Q: What does PET-OMAD-S (machine-learned potential) give for Ni3Nb2Mg [P4/mmm] ((001) plane strained biaxially by -0.8%)?
A: The softest optical mode frequency at q = 0 (negative if unstable) is 88.61 cm-1.